DFT results

At the DFT (r2SCAN) level, TlIn2GaTe4 (I222) shows a magnetic moment per formula unit of 0.00 μB. At the DFT (r2SCAN) level, Ca48AlGe7O64 (Fm-3m) shows a magnetic moment per formula unit of 0.00 μB. According to DFT-PBEsol, Fe2PdNi (I4/mmm) has a magnetic moment per formula unit of 6.44 μB. At the DFT (r2SCAN) level, Mg5SiP2 (R-3m) shows a magnetic moment per formula unit of 0.00 μB. At the DFT-PBEsol level, Ce2CuRh5B2 (I4/mmm) shows a magnetic moment per formula unit of 0.43 μB. According to DFT (r2SCAN), dizinc titanate (Zn2TiO4) (Imma) has a magnetic moment per formula unit of 0.00 μB. According to B3LYP, Ba2Cu3O4Cl2 (I4/mmm) has a magnetic moment per formula unit of 1.00 μB. At the DFT (r2SCAN) level, CaFe2O4-type BaHo2O4 (remark: 4f moments left out) shows a magnetic moment per formula unit of 0.00 μB. At the DFT (r2SCAN) level, HfTi3CN3 (Pm-3m) shows a magnetic moment per formula unit of 0.00 μB. According to r2SCAN+rVV10, Th3Ni3Sb4 (I-43d) has a magnetic moment per formula unit of 0.00 μB. At the r2SCAN+rVV10 level, Tl2PdAs4Se8 (Cm) shows a magnetic moment per formula unit of 0.00 μB. According to DFT (r2SCAN), SrSiN2 (P2_1/c) has a magnetic moment per formula unit of 0.00 μB. At the r2SCANh level, Ba4Fe3TiO12 (Cm) shows a magnetic moment per formula unit of 0.00 μB. According to DFT (r2SCAN), Mn2CrGaO5 (P6_3/mmc) (remark: another spin order may be lower) has a magnetic moment per formula unit of 12.99 μB. At the PBEsol+U level, vanadium(II) oxide (VO) (R-3m) shows a magnetic moment per formula unit of 0.00 μB. According to DFT (r2SCAN), ScZr4Co5 (P4/mmm) has a magnetic moment per formula unit of 4.13 μB. According to DFT (r2SCAN), Li7MnN4 (P4_2/nmc) has a magnetic moment per formula unit of 0.00 μB. According to DFT (r2SCAN), MnVBi2 (P-3m1) (remark: another spin order may be lower) has a magnetic moment per formula unit of 6.13 μB. At the DFT (r2SCAN) level, Al2SiO5 (Cmc21) shows a magnetic moment per formula unit of 0.00 μB. At the DFT (LDA) level, Pb2CoZnSe4 (P4/mmm) (remark: doubtful; another spin order may be lower) shows a magnetic moment per formula unit of 1.61 μB. At the r2SCAN+rVV10 level, AuAlTe2 (I-42d) shows a magnetic moment per formula unit of 0.00 μB. According to r2SCAN+U, K2CoPt2O6 (C2/m) has a magnetic moment per formula unit of 3.00 μB. According to DFT (r2SCAN), Al10Si2O19 (Pm) has a magnetic moment per formula unit of 0.00 μB. According to DFT-PBEsol, Ni2Pd11Sn3 (P4/mmm) (remark: the magnetic order is undecided) has a magnetic moment per formula unit of 0.00 μB. According to DFT (r2SCAN), KCuHf2Se5 (Cmcm) has a magnetic moment per formula unit of 0.00 μB. At the DFT (r2SCAN) level, Fr4AmO5 (C2) shows a magnetic moment per formula unit of 0.00 μB. At the DFT-PBE level, Ba2TiTaO6 (P4/mmm) shows a magnetic moment per formula unit of 0.17 μB. According to hybrid DFT (HSE06), MgCd2MnS4 (Pm) (remark: another spin order may be lower) has a magnetic moment per formula unit of 5.00 μB. At the DFT-PBEsol level, Fe3Ir (R-3m) shows a magnetic moment per formula unit of 8.54 μB. According to hybrid DFT (HSE06), Fe4MnRuPt4Ni2 (P4mm) (remark: another spin order may be lower) has a magnetic moment per formula unit of 22.88 μB. According to DFT (r2SCAN), Ca3NiP2 (Pnma) has a magnetic moment per formula unit of 0.00 μB. According to DFT (r2SCAN), ZrTaZn4 (F-43m) has a magnetic moment per formula unit of 0.00 μB.